Simulation summary

* orthorhombic Sb2Se3, H interstitial: the study of a defect (r2SCAN+rVV10, against HSE06's band edges) defect's formation energy in mid-gap, under the growth that favours it 1.07 eV
* rhombohedral In2 O6 Sn1 Zn1 in R3, Cu replacing In: the study of a defect (r2SCAN, against HSE06's band edges) defect's formation energy in mid-gap, under the growth that favours it 1.18 eV
* trigonal Er6 Ge2 Mg1 S14 in P3, H interstitial: the study of a defect (r2SCAN, against HSE06's band edges) defect's formation energy in mid-gap, under the growth that favours it 1.10 eV
* diamond cubic Si in Fd-3m, In at a substitutional site: the study of a defect (r2SCAN, against HSE06's band edges) defect's formation energy in mid-gap, under the growth that favours it 1.45 eV
* tetragonal Cd2 P4 Si1 Sn1 in I-4, Cu replacing Cd: the study of a defect (r2SCAN, against HSE06's band edges) defect's formation energy in mid-gap, under the growth that favours it 0.32 eV, defect's formation energy in mid-gap on its cheapest site, under the growth that favours it 0.32 eV
* InAl3Sb4 in I-42m, interstitial H: the study of a defect (r2SCAN, against HSE06's band edges) defect's formation energy in mid-gap, under the growth that favours it 1.77 eV
* tetragonal ordered BeSe0.75S0.25 in I-42m, As replacing Se: the study of a defect (r2SCAN, against HSE06's band edges, with one trapped carrier's self-interaction removed) defect's formation energy in mid-gap, under the growth that favours it 0.71 eV